{"formula": "BaBi3Fe3TiO12", "sg": "R3", "xc": "r²SCAN+U", "total magnetic moment per atom [μ_B/atom]": 0.00}
{"formula": "La2RhGa10", "sg": "I4/mmm", "xc": "r2SCAN", "density of states at the Fermi level [per eV per atom]": 0.29}
{"formula": "ferrielectric CIPS", "xc": "r²SCAN+rVV10, an upper bound", "ferroelectric double-well depth [meV/atom]": 28.5, "barrier height ΔE for switching the polarization from +P to −P [meV/atom]": 28.5}
{"formula": "MgV3O(PO4)3", "sg": "No. 4", "xc": "r²SCAN+U", "electron effective mass for density of states calculations [m0]": 5.7, "NC (300 K) [cm⁻³]": 3.4e+20, "energy of the next same-spin conduction band above the lowest conduction band [eV]": 0.25, "exchange splitting between the conduction band minima of the two spin channels [eV]": 1.57, "hole effective mass mh* [m0]": 13, "density of states effective mass of holes [m0]": 6.3}
{"formula": "I41/amd Sn(110) on Pnma BaBr2(001)", "xc": "r²SCAN+rVV10", "remark": "this method failed a lab check: work of separation", "separation work [J/m2]": 0.35}
{"formula": "K2SrOsO5", "sg": "No. 71", "xc": "r2SCAN", "n(K 3p) per atom summed over filled states": 5.9, "occupied K 3p band centre relative to the VBM [eV]": -13.38, "n(Os 5d) per atom summed over filled states": 5.0, "occupied Os 5d band centre relative to the VBM [eV]": -5.34, "n(O 2p) per atom summed over filled states": 5.0, "occupied O 2p band centre relative to the VBM [eV]": -3.32}
{"formula": "Ba2GaF8", "sg": "No. 2", "xc": "r2SCAN", "Ga quadrupolar coupling magnitude [MHz]": 17.3, "highest NQR transition frequency for Ga [MHz]": 8.93}
{"formula": "Au(111)/Bi2O3(010) interface", "xc": "r²SCAN+rVV10 with HSE06 band edges", "electron injection barrier [eV]": 1.71}
{"formula": "NbTe4(100) on an Au(110) substrate, fit 2", "xc": "r²SCAN+rVV10", "separation work [J/m2]": 1.06, "closest atomic contact across the interface [Å]": 2.63, "ΔΦ (NbTe4 relative to Au) [eV]": -0.443}
{"formula": "La3Rh7As4", "sg": "No. 12", "xc": "r2SCAN", "intensity reflection coefficient at 450 nm [%]": 46, "intensity reflection coefficient at 550 nm [%]": 49, "intensity reflection coefficient at 633 nm [%]": 53, "intensity reflection coefficient at 650 nm [%]": 53}
{"formula": "sodium gallate", "sg": "No. 33", "case": "substitutional F on the O site (F_O), site 4a at 0.04 0.59 0.36, in the growth that favours it most", "xc": "r²SCAN with HSE06 band edges", "formation energy in the +1 charge state with the Fermi level at the valence band maximum [eV]": -2.26, "formation energy in the -1 charge state with the Fermi level at the valence band maximum [eV]": 6.37}
{"formula": "TaMo2N3", "sg": "No. 155", "xc": "PBEsol", "lowest optical phonon frequency at Γ (imaginary shown as negative) [1/cm]": 191.5, "phonon-induced electrical resistivity parallel to the basal plane at 300 K [micro-ohm cm]": 27.53, "phonon-limited electrical resistivity ρc at 300 K [micro-ohm cm]": 20.67, "electron-phonon coupling constant λ": 0.902, "electronic MFP λe (T = 300 K) [nm]": 3.135}
{"formula": "KMg2Cd2As3", "sg": "No. 166", "xc": "r²SCAN+rVV10", "EFG tensor eigenvalue Vzz for K [×10²¹ V/m²]": -0.66, "potassium electric field gradient (EFG) asymmetry parameter": 0.00, "K quadrupolar coupling magnitude [MHz]": 0.966, "highest NQR transition frequency for K [MHz]": 0.483, "EFG tensor eigenvalue Vzz for Mg [×10²¹ V/m²]": -1.54, "magnesium electric field gradient (EFG) asymmetry parameter": 0.00}
{"formula": "Y2Mg2Ru", "sg": "No. 139", "xc": "r2SCAN", "computed electronic band gap [eV]": 0.00}
{"formula": "Ag2AuAsS4", "sg": "No. 82", "xc": "HSE06+SOC", "Seebeck coefficient Sa of the undoped material at 600 K [uV/K]": -504, "Seebeck coefficient Sa of the undoped material at 900 K [uV/K]": -328, "intrinsic Seebeck coefficient along the c axis at 600 K [uV/K]": -506, "intrinsic Seebeck coefficient along the c axis at 900 K [uV/K]": -341}
{"formula": "Co3B7O13Cl", "sg": "R3c", "case": "(11-20) surface, ending in half a plane of O over B (out of B2O2), O, half a plane of Co2O2, half a plane of B, half a plane of Co2O2, O, BO2 (out of B2O2), half a plane of O and 4 O, from the bulk band edges", "xc": "HSE06", "surface ionization potential (IP) [eV]": 7.44}
{"formula": "Zr2Co2Ir2ZnAl", "sg": "P-4m2", "xc": "r2SCAN", "Bader volume averaged over Zr sites [Å3]": 12.1, "Bader volume averaged over Co sites [Å3]": 14.2, "Bader volume averaged over Ir sites [Å3]": 24.2, "Bader volume averaged over Zn sites [Å3]": 12.2, "Bader volume averaged over Al sites [Å3]": 6.8}
{"formula": "Mg3MoN4", "sg": "No. 31", "case": "Mg-site vacancy (V_Mg), site 2a at 0 0.16 0", "xc": "HSE06", "remark": "further charges may be stable", "(-/2-) thermodynamic transition level above the valence band edge [eV]": 1.33, "(-/2-) thermodynamic transition level below the conduction band edge [eV]": 2.93}
{"formula": "Na3AsS4", "sg": "Pmn21", "xc": "r2SCAN", "computed electronic band gap [eV]": 2.66}
{"formula": "Ba2ThTe4", "sg": "No. 122", "xc": "r²SCAN+rVV10", "formation energy per atom [eV per atom]": -1.81}
{"formula": "ScZnRhO4", "sg": "No. 74", "case": "+1.5% biaxial strain in the (100) plane", "xc": "r²SCAN+D3(BJ)", "remark": "doubtful", "static dielectric constant κ": 13.4}
{"formula": "BaWF6", "sg": "No. 12", "xc": "r²SCAN+U", "remark": "has imaginary modes; without LO-TO splitting", "highest Γ-point phonon frequency [1/cm]": 628}
{"formula": "CaAu2SnGe", "sg": "No. 129", "xc": "r2SCAN", "n(Au 5d) per atom summed over filled states": 9.6, "occupied Au 5d band center relative to the Fermi level [eV]": -5.14, "n(Sn 5s) per atom summed over filled states": 1.6, "occupied Sn 5s band center relative to the Fermi level [eV]": -7.37, "n(Sn 5p) per atom summed over filled states": 2.9, "occupied Sn 5p band center relative to the Fermi level [eV]": -3.54}
{"formula": "F-43m CuBr(110) on Pnma CsPbBr3(010)", "xc": "r²SCAN+rVV10 with HSE06 band edges", "valence band discontinuity ΔEv (positive if higher in CuBr) [eV]": -0.0915, "conduction band discontinuity ΔEc (positive if higher in CuBr) [eV]": 0.428}